r2SCAN meta-GGA run on Al4 Au3 Ca2 Ni1 (P-4m2) finished: reflectance (450 nm) = 62 %, reflectance (550 nm) = 60 %, reflectance (633 nm) = 63 %, reflectance (650 nm) = 64 %
r2SCAN meta-GGA run on Ga2 La1 Ni1 Pt1 (P4/nmm) finished: width of hyperbolic range = 0.00 eV, mean interband ε2 from 800 to 2500 nm = 40
r2SCAN meta-GGA run on Be1 Te2 Zn1 (Pmn2_1), +2.4% [001] uniaxial strain, lateral dimensions fixed finished: static dielectric constant = 9.6
r²SCAN+rVV10 run on MnAl2Te4 (P-42m) finished: volume = 31.3 Å³ per atom
r²SCAN+rVV10 run on Se5 V1 (Cmcm), temperature: 300 K finished: frequency below which heat is carried in 100 nm grains (50%) = 63 cm-1, frequency below which heat is carried in 100 nm grains (90%) = 124 cm-1
r²SCAN+rVV10 run on Ba2Zn2P3 (C2/m) finished: electron effective mass = 0.48 electron masses
r²SCAN+SOC run on Cu3AsSe4 (I-42m), holes (remark: The undoped crystal's own electrons and holes change the coefficient by 10 μV/K or more up to 10²¹ per cm³ at 300 K, up to 10²¹ at 600 K and up to 10²¹ at 900 K, and the second set's often at heavier doping and lower temperature too. Those values hang on the overlap, and on giving electrons and holes the same relaxation time. r2SCAN can close a real gap. HSE06 gives these bands no gap) finished: Seebeck coefficient at 300 K (doping 1e+18 per cm³) = 22 μV/K, Seebeck coefficient at 300 K (doping 1e+19 per cm³) = 22 μV/K, Seebeck coefficient at 300 K (doping 1e+20 per cm³) = 22 μV/K, Seebeck coefficient at 300 K (doping 1e+21 per cm³) = 23 μV/K
r2SCAN meta-GGA run on Cr3 Ga1 Mn2 Se8 (R-3m) finished: rms displacement along one axis at 0 K (Mn) = 0.047 Å, rms displacement along one axis at 0 K (Ga) = 0.047 Å, rms displacement along one axis at 0 K (Cr) = 0.042 Å, rms displacement along one axis at 0 K (Se) = 0.041 Å